Calculated properties

- Th2N2Te (I4/mmm, tetragonal): hybrid DFT (HSE06) net spin moment 0.00 μB/atom
- Y3Co6Ge5 (Pmmn, orthorhombic): DFT (r2SCAN) net spin moment 0.00 μB/atom